cubic Sb2Te3Y4 (P-43m, No. 215) was studied in DFT (r2SCAN), where its volume of the unit cell equals 370.1 Å³, its number of formula units Z equals 1 and its volume per atom equals 41.13 Å³. HfZr2Pt2NiAl3 (Ima2) was studied in DFT-PBEsol, where its volume of the unit cell (Z = 4) equals 602.7 Å³. Within DFT (r2SCAN), tetragonal Al2Pt2Rb (I4/mmm, No. 139) is found to have a volume of the unit cell (10 atoms) of 237.1 Å³. cubic CaTiO3 (Pm-3m) was studied in DFT-PBE, where its volume of the unit cell equals 58.58 Å³ and its number of formula units Z equals 1. NaLiO (F-43m) was studied in DFT (LDA), where its volume of the unit cell equals 130.5 Å³ and its number of atoms in the cell equals 12. Cd6Zn2Se5Te3 (P3m1) was studied in Stillinger-Weber (force field), where its volume of the unit cell equals 456.1 Å³ and its number of formula units Z equals 1. Within hybrid DFT (HSE06), tetragonal Br6Cs2HgPd (I4/mmm, No. 139) is found to have a volume of the unit cell (Z = 2) of 733.9 Å³ and a volume per atom of 36.69 Å³. Within r²SCAN+rVV10, orthorhombic Al2As3Ga (Pbca, No. 61) is found to have a volume of the unit cell (Z = 8) of 1142 Å³. Ti3W2Al (P4/mmm) was studied in hybrid DFT (HSE06), where its volume of the unit cell equals 96.36 Å³ and its number of atoms in the cell equals 6. Within GAM, tetragonal HfS8Sn2Zr (I-4m2, No. 119) is found to have a volume of the unit cell of 577.6 Å³, a number of atoms in the cell of 24 and a volume per atom of 24.06 Å³. tetragonal BaNNd (P4/nmm, No. 129) was studied in DFT-PBEsol, where its volume of the unit cell (Z = 2) equals 166.7 Å³. GeSi3 (P3m1) was studied in DFT (r2SCAN), where its volume of the unit cell equals 82.71 Å³ and its number of atoms in the cell equals 4.